Calculated properties

crystal, space group, case, theory, remark, result, lab value
B1 Hf2 In1 Ti1, "P4/mmm, No. 123", -, DFT (r2SCAN), -, DOS at E_F with SOC 0.15 per eV per atom, -
Ag2 Co1 Sc3, "Cmmm, No. 65", -, DFT (r2SCAN), -, D(E) averaged from about 0.4 eV below to about 0.4 eV above E_F 0.720 states/eV per atom, -
K3 N11 P6, "P4132, No. 213", -, r2SCAN + spin-orbit coupling, -, E_g (r2SCAN+SOC) 4.57 eV, -
B2 Co1 Ni1 Y1, "I-4m2, No. 119", -, DFT (r2SCAN), -, yttrium 4d occupation number per atom 2.0; barycentre of the filled part of the Y 4d band referenced to the Fermi energy -3.48 eV; cobalt 3d occupation number per atom 7.8; barycentre of the filled part of the Co 3d band referenced to the Fermi energy -2.58 eV; nickel 3d occupation number per atom 8.7; barycentre of the filled part of the Ni 3d band referenced to the Fermi energy -3.29 eV, -
Cr1 O9 P3, "P21/c, No. 14", -, r2SCAN+U, -, ω_max 1354 1/cm; maximum ω_LO(Γ) 1335 1/cm; average phonon frequency 552 1/cm; Debye temperature from the first moment of the phonon density of states 1059 K; max. phononic bandgap width 94 1/cm; phonon zero-point energy E_ZP 102.6 meV/atom, -
As3 Cd2 Cs1 Mg2, "P4mm, No. 99", -, DFT (r2SCAN), -, lattice parameter a 4.505 Å; unit cell dimension c 10.84 Å; density 4.763 g/cm^3; mean nearest-neighbour distance 2.825 Å, -
2H-MoS2, -, "Ru(i) center, in the growth that favours it most", r2SCAN+rVV10 with HSE06 band edges, further charges may be stable, formation energy with the Fermi level at midgap 2.81 eV, -
amorphous 81.7SnO2·11.2Al2O3·7.1In2O3, -, -, r2SCAN+rVV10, a learned potential made the glass, density 6.129 g/cm^3; modulus of elasticity 136.124 GPa; average cation CN 5.659; average distance between bonded atoms 2.042 Å; E_form -1.981 eV/atom, -
As3 Cs1 Mg3 Zn1, "Pmm2, No. 25", -, r2SCAN+rVV10, -, theoretical minimum direct band gap 1.51 eV, -
amorphous Ge27Sb10Se34Te29, -, -, r2SCAN+rVV10, a learned potential made the glass, density 4.996 g/cm^3; modulus of elasticity 19.062 GPa; average coordination number 2.673; average distance between bonded atoms 2.574 Å; E_form -0.079 eV/atom, -
hafnon (HfSiO4), -, -, r2SCAN with independent particles and HSE06's gap, -, V-number 62.4; difference in optical absorption threshold between polarizations 0.00 eV; high-frequency dielectric constant ε_∞ in the independent-particle approximation 3.46; theoretical maximum solar cell efficiency for a film 500 nm thick 0.0 %; abs. coeff. (589 nm) 0.00 per μm, HfSiO4 (phase not stated): electronic permittivity = 3.8
As2 Ba1 Ir1 Ru1, "I-4m2, No. 119", -, PET-OMAD-S (machine-learned potential), -, bulk elastic modulus 83 GPa, -
Ni3AuIn2, P6/mmm, -0.8% biaxial strain in the (0001) plane, TPSS, -, atomic volume 16.5 A^3/atom, -
Gd1 Lu3 S6, "P21/m, No. 11", at 300 K, DFT (r2SCAN), -, lattice contribution to the thermal conductivity 3.3 W/(m K); monoisotopic lattice thermal conductivity 3.3 W/(m K); phonon thermal conductivity for a grain size of 100 nm 2.2 W/(m K); lattice component of thermal diffusivity 1.9 mm²/s; volumetric heat capacity at constant volume 1.72 MJ/(m³ K); C_v-weighted anharmonic phonon linewidth as % of frequency 1.7, -
orthorhombic RuTe2, -, -, r2SCAN shifted to the HSE06 gap, -, "refractive index along the a axis at 589 nm 5.14; real part of the refractive index for E ∥ b at 589 nm 4.72; n (E ∥ c, λ = 589 nm) 4.47", -
Ba3 C1 O5, "I4/mcm, No. 140", -, DFT (r2SCAN), -, "bandgap (r2SCAN, SOC not included) 4.26 eV", -
Al3 Mn4 Ti2, "P-3m1, No. 164", -, DFT (r2SCAN), -, magnetic moment per atom 0.00 μB per atom, -
Ag1 Ga4 In5, "P4/mmm, No. 123", -, DFT (r2SCAN), -, "ħω_p 8.74 eV; Fermi velocity v_F (rms) 12.9 ×10⁵ m/s; resistivity–mean free path product (ρλ) 8.85 ×10⁻¹⁶ Ω m²; ω_p,min 7.45 eV; maximum plasma frequency 9.32 eV; resistivity–mean free path product along the best axis 8.01 ×10⁻¹⁶ Ω m²", -
Ge1 Mn1 O6 Ti1, "P42nm, No. 102", at 600 K, r2SCAN+U, -, frequency at which the normalised accumulated lattice thermal conductivity reaches 50% 107 1/cm; frequency at which the normalised accumulated lattice thermal conductivity reaches 90% 299 1/cm, -
Ac2 H8 Sr1, "Immm, No. 71", -, DFT (r2SCAN), -, "bandgap (r2SCAN, SOC not included) 2.02 eV", -
Ni3 Se4 Te2(110) slab, "C2/m, No. 12", 10.8 Å film, HSEsol, -, electron work function 5.44 eV, -
SrGdAl3O7, Cmm2, -, DFT (r2SCAN), -, theoretical minimum direct band gap 4.81 eV, -
Ag3 Br1 Cl3 Na1, "P4/mmm, No. 123", -, WC, -, electron effective mass m* 0.25 m_0, -
Au(111) (Fm-3m)/SrZnF4(101) (I41/a), -, -, r2SCAN+rVV10 with HSE06 band edges, this method failed a lab check: a barrier's change between two metals on one substrate, Schottky barrier to the conduction band 3.61 eV; Schottky barrier to the valence band 4.04 eV, -